MnCaTeO6 (space group P312, No. 149) by HSE06 hybrid DFT → clamped-ion dielectric permittivity ε(∞) 3.98, refr. index 2.00, birefringence magnitude 0.365, reflectivity below the band gap 0.110, αel 13.3 Å³ per formula unit
AgYBaTe3 (space group Cmcm, No. 63) by r2SCAN and r2SCAN+rVV10 → ε(0) 15.5
FeCsF3 (space group C2/c, No. 15) by r2SCAN+U → formation energy relative to the convex hull 0.0 meV atom⁻¹, calculated density 5.00 g/cm3
FeB4O7 (space group Cmcm) by HSE06 hybrid DFT → calculated occupied-unoccupied gap 3.876 eV, largest local magnetic moment (spin contribution) 3.696 μB
ZrMnFe (space group Amm2) by r2SCAN meta-GGA → average QTAIM charge of Zr 1.24 e, average QTAIM charge of Mn -0.51 e, average QTAIM charge of Fe -0.73 e
Ba3MgTa2O9 (space group P63/mmc) by HSE06 hybrid DFT → calculated band gap 5.13 eV
TaHfN3 (space group Pnma, No. 62) by r2SCAN meta-GGA → shortest Ta–N bond length 2.06 angstrom, shortest Hf–N bond length 2.15 angstrom
Al2ZrHf (space group P4/mmm, No. 123) by r2SCAN meta-GGA → average QTAIM charge of Hf 0.63 e, average QTAIM charge of Zr 0.77 e, average QTAIM charge of Al -0.70 e
Fe5NbTi4 (space group P4/mmm, No. 123) by r2SCAN meta-GGA → shortest Ti–Fe bond length 2.55 angstrom, shortest Nb–Fe bond length 2.64 angstrom
Ac2Te2S (space group Cmc21) by r2SCAN+rVV10 → Vzz(S) -1.58 ×10²¹ V/m², asymmetry parameter of the electric field gradient at S 0.29, magnitude of the S quadrupole coupling constant 2.65 MHz, highest pure quadrupole resonance frequency of sulfur 1.34 MHz
Ti5Si4(001) deposited on titanium nitride (100) by r2SCAN+rVV10 → W_sep 2.46 J m⁻², shortest nearest-neighbor distance across the interface 1.90 angstrom, contact potential Vc 0.740 eV
Sn6RhSc2 (space group Cmmm, No. 65) by r2SCAN meta-GGA → N_3d(EF) of Sc in states/(eV·Sc atom) 0.75, N_4d(EF) of Rh in states/(eV·Rh atom) 0.45, N_5s(EF) of Sn in states/(eV·Sn atom) 0.042, N_5p(EF) of Sn in states/(eV·Sn atom) 0.32
AuMn2C (space group R-3m, No. 166) by r2SCAN meta-GGA → volume-specific absorption cross-section σ_abs/V of a small sphere in H₂O (400–700 nm) 17 μm²/μm³, volume-specific absorption cross-section σ_abs/V of a small sphere in H₂O (700–1350 nm) 5.0 μm²/μm³
FrBr2 (space group I4/mmm, No. 139) by r2SCAN+rVV10 → one-dimensional rms displacement of Fr atoms at 298 K 0.199 angstrom, one-dimensional rms displacement of Br atoms at 298 K 0.202 angstrom
CoY2Si3 (space group P6/mmm, No. 191) by r2SCAN meta-GGA → formation enthalpy -0.78 eV per atom
Fr5O6At (space group C2/m, No. 12) by r2SCAN+rVV10 → conduction-band effective mass 0.45 m₀
Zr2YN3 (space group P-3m1, No. 164) by r2SCAN meta-GGA → bulk modulus B0 229 GPa
Rh4TiCa2As3 (space group P-4m2, No. 115) by r2SCAN meta-GGA → imaginary dielectric function ε2 (interband only) at 3 eV 13, imaginary dielectric function ε2 (interband only) at 5 eV 6.9
Ti8MgO6 (space group P2/m, No. 10) by r2SCAN meta-GGA → formation enthalpy -2.26 eV per atom
CdS (space group Pmmn, No. 59) by r2SCAN+rVV10 → vibrational free energy at 50 K 30 meV atom⁻¹, vibrational free energy at 100 K 24 meV atom⁻¹, vibrational free energy at 200 K 0.0 meV atom⁻¹, vibrational free energy at 298 K -35 meV atom⁻¹, vibrational free energy at 600 K -183 meV atom⁻¹, vibrational free energy at 1000 K -438 meV atom⁻¹
InZnMn4C2 (space group P-6m2, No. 187) by r2SCAN meta-GGA → unscreened Drude plasma energy 2.50 eV, lowest volume plasmon energy Ep 12.71 eV, solar-weighted absorptance of an optically thick sample 45 %, luminous transmittance T_lum for a 10 nm thin film 22 %, spectral width of the hyperbolic regime 0.00 eV, ⟨ε2^inter⟩ (800–2500 nm) 44
Mg2YSr (space group P4/mmm, No. 123) by r2SCAN meta-GGA → logarithmic derivative of the magnetic moment with respect to volume -0.12, B 30.1 GPa
Ge3S4Se2 (space group P3m1) by DFT-LDA → mean density of states in a window of roughly ±0.2 eV centred on EF 0.159 states/eV per atom
ErZn12 (space group I4/mmm) by r2SCAN meta-GGA → formation enthalpy -0.21 eV per atom